{"formula": "Co3GaC", "sg": "No. 221", "xc": "r²SCAN+rVV10", "formation energy [eV atom⁻¹]": 0.01}